DFT results

Formula	Symmetry	Case	Method	Result
MoNiB2	Pnma	neutral Ni-on-Mo antisite, 32-atom cell, from the pure elements	r²SCAN	formation enthalpy 2.08 eV
BaAuNiF6	C2	-	GGA-PBEsol	mean distance between the gold site and the 4 closest atoms 2.145 Å